Computed values

## Pd-Pt-Bi compound PdPtBi (C2/m)
r2SCAN results
width of hyperbolic range: 0.00 eV
mean interband ε2 from 800 to 2500 nm: 43

## W-Pd-Pt compound WPdPt<sub>2</sub> (P4/mmm)
r2SCAN results
bulk modulus: 251 GPa

## WRh3 on GaN(000-1)
r2SCAN results
interface energy: 1.35 J/m²

## La-Zn-Sn compound La<sub>6</sub>Zn<sub>5</sub>Sn (Cmmm)
r2SCAN results
states at the Fermi level: 1.12 per eV per atom

## Ti-Nb-In compound Ti<sub>4</sub>NbIn<sub>3</sub> (P4/mmm)
r2SCAN results
volume: 18.5 Å³ per atom

## Ni8InSn2 (Immm)
r2SCAN results
nearest neighbours (Ni–Sn): 2.52 Å
nearest neighbours (Ni–Ni): 2.53 Å
nearest neighbours (Ni–In): 2.55 Å

## orthorhombic RbClO<sub>4</sub>
r2SCAN results
electron Frohlich coupling: 5.69
mean longitudinal polar phonon: 23 meV

## Y<sub>2</sub>C electride (R-3m)
r²SCAN+rVV10 results
electrons outside the atoms per formula unit: 0.27

## Ba-Sr-Ca compound Ba<sub>3</sub>Sr<sub>4</sub>Ca<sub>2</sub> (C2/m)
r2SCAN results
log moment slope with log volume: -0.10
hydrostatic bulk modulus: 11.3 GPa

## Ta-Rh-Al compound TaRh<sub>2</sub>Al (P4/mmm), (110) surface plane, 4.1 Å film
HSE06 results
remark: doubtful: it includes the strain energy of another functional's geometry
surface energy: 2.52 J/m²

## cesium scandium thorium telluride (Cs<sub>3</sub>Sc<sub>2</sub>ThTe<sub>6</sub>) (C2/m)
r²SCAN+rVV10 results
quadrupole coupling size (Th): 293 MHz
highest NQR line (Th): 86.7 MHz

## A-site-ordered perovskite LaCu<sub>3</sub>Ru<sub>4</sub>O<sub>12</sub>, V<sub>La</sub><sup>×</sup>, La-rich
r2SCAN results
formation energy: 7.63 eV